Simulation summary

[PBEsol+DMFT] PdPt5 in C2/m, at 5 GPa: electronic heat capacity coefficient γ = 25.380 mJ/(mol K²)
[r2SCAN] CaPdAlSi2 in I-4m2: energy above hull = 0.0 meV/atom, cohesive energy = 4.48 eV/atom, states at Fermi level = 0.21 per eV per atom, unenhanced Sommerfeld coefficient = 2.50 mJ/(mol K²), density = 4.35 g/cm³